Q: What does DFT-r2SCAN give for tetragonal TaTi2Si2 in P4/mbm?
A: The conventional cell volume is 152.3 Å³ and the number of atoms in the cell is 10.